| Compound | Symmetry | Method | Highest polar LO phonon frequency [cm-1] |
|---|---|---|---|
| Li2CoS2O8 | P21/c, No. 14 | r2SCAN+U and HSE06 | 1249 |
| Ca2MgSi2O7 (dicalcium magnesium disilicate) | P21/c, No. 14 | r²SCAN | 1064 |
| RbAg3Cd(CN)6 | P312 | r²SCAN | 2218 |
| Re2CoBa4O12 | R-3m, No. 166 | r2SCAN+U and HSE06 | 843 |
| Na2GeS3 | P21/c, No. 14 | r²SCAN | 453 |
| NaHSeO4 | P21/c | r²SCAN | 3169 |
| LuCsS2 | R-3m, No. 166 | r2SCAN and r2SCAN+rVV10 | 297 |
| ordered In0.75Al0.25As | P-43m, No. 215 | r2SCAN and r2SCAN+rVV10 | 344 |